orthorhombic Al8N2P4SbAs [Amm2] by r2SCAN -> volume of the conventional unit cell 592.0 Å³, number of atoms in the cell 32
monoclinic HfTaNbTe6 [Cm] by rev-vdW-DF2 -> volume of the conventional unit cell (Z = 2) 492.6 Å³, volume per atom 27.36 Å³
1T-HfS2 [P-3m1] by PET-OMAD-S+D3(BJ) (machine-learned potential) -> volume of the conventional unit cell (Z = 1) 60.76 Å³
monoclinic RePdP2 [P2/m] by r²SCAN+rVV10 -> volume of the conventional unit cell 240.8 Å³, number of formula units Z 4
tetragonal CdGeTe2 [P4/mmm] by PBEsol -> volume of the conventional unit cell (4 atoms) 105.3 Å³
triclinic C10H34N4Li2O22P4 [P-1] by rVV10 (remark: doubtful: the cell isn't fully relaxed) -> volume of the conventional unit cell (76 atoms) 656.8 Å³
GeTi3O8 [P2/m] by PBEsol -> volume of the conventional unit cell 122.1 Å³, number of formula units Z 1
tetragonal Hf9HgSn2 [P4/mmm] by r2SCAN -> volume of the conventional unit cell 256.0 Å³, number of formula units Z 1
Zr2ZnAl [Amm2] by r2SCAN -> volume of the conventional unit cell (Z = 2) 154.5 Å³
BaPb2 [P-3m1] by HSE06 -> volume of the conventional unit cell (3 atoms) 113.6 Å³, volume per atom 37.87 Å³
monoclinic SrTlGaP2 [C2/m] by HSE06 -> volume of the conventional unit cell (Z = 4) 498.3 Å³, volume per atom 24.92 Å³
Y6WO12 [R-3] by BEEF-vdW -> volume of the conventional unit cell (hexagonal axes) 791.7 Å³, number of formula units Z 3, volume per atom 13.89 Å³
hexagonal VTe2 [P63mc] by rev-vdW-DF2 -> volume of the conventional unit cell 150.9 Å³, number of atoms in the cell 6
rhombohedral Sr4GeO6 [R-3c] by r2SCAN -> volume of the conventional unit cell (hexagonal axes) 959.6 Å³, number of atoms in the cell 66
rhombohedral ordered PbS0.5Se0.5 [R-3m] by r2SCAN -> volume of the conventional unit cell (hexagonal axes, 12 atoms) 333.7 Å³
cubic Cr6AlGe [Pm-3] by r2SCAN -> volume of the conventional unit cell (8 atoms) 104.8 Å³